## WMoSe2S2 (P-6m2, hexagonal)
r2SCAN+rVV10 results
conventional cell volume: 116.3 Å³
number of formula units Z: 1
volume per atom: 19.38 Å³

## Ba2Cd2I (P-6m2, hexagonal)
r2SCAN meta-GGA results
cell volume (5 atoms): 201.2 Å³
volume per atom: 40.25 Å³